PBEsol+D3(BJ)+U run on stannite CZGeSe finished: conventional cell volume (Z = 2) = 327.6 Å³
r2SCAN run on alpha-sodium azanide [Fddd] finished: conventional cell volume (Z = 16) = 720.0 Å³
PBEsol run on corundum-type gallium sesquioxide finished: conventional cell volume (hexagonal axes) = 291.8 Å³, number of formula units Z = 6
MACE-MPA-0 (machine-learned potential) run on SrLaCuO4 [Cmcm] finished: conventional cell volume (28 atoms) = 376.8 Å³, volume per atom = 13.46 Å³
r2SCAN run on BeAu2GeO4 [I-4] finished: conventional cell volume (Z = 2) = 192.1 Å³
LDA run on titanium monoaluminide (TiAl) [R-3m] finished: conventional cell volume (hexagonal axes) = 94.43 Å³, number of atoms in the cell = 6, volume per atom = 15.74 Å³
PBEsol run on ScZr2NbCo2 [Fmm2] finished: conventional cell volume (Z = 4) = 405.4 Å³
PBE+D3(BJ) run on In4S3Se3 [P2/m] finished: conventional cell volume = 241.3 Å³, number of atoms in the cell = 10
PET-OMAD-S (machine-learned potential) run on MgZnSeTe [Cc] finished: conventional cell volume = 435.7 Å³, number of formula units Z = 4, volume per atom = 27.23 Å³
HSE12 run on Pb5Ge6C [Pm] finished: conventional cell volume = 300.8 Å³, number of formula units Z = 1
PBEsol run on Ru2PtNiSi4 [Amm2] finished: conventional cell volume = 206.7 Å³, number of formula units Z = 2, volume per atom = 12.92 Å³
PET-OMAD-S (machine-learned potential) run on Cd2BeSe3 [P3m1] finished: conventional cell volume (6 atoms) = 145.3 Å³, volume per atom = 24.22 Å³
SCAN run on UCdO4 [Cmmm] finished: conventional cell volume = 170.0 Å³, number of formula units Z = 2
r2SCAN+D4 run on niobium(V) iodide (NbI5) [P-1] finished: conventional cell volume (12 atoms) = 478.1 Å³
r2SCAN+D4 run on Bi2PoTe2 [R-3m] finished: conventional cell volume (hexagonal axes, Z = 3) = 542.4 Å³
r2SCAN run on Hf4ZnPb2C2 [R3m] finished: conventional cell volume (hexagonal axes) = 525.1 Å³, number of formula units Z = 3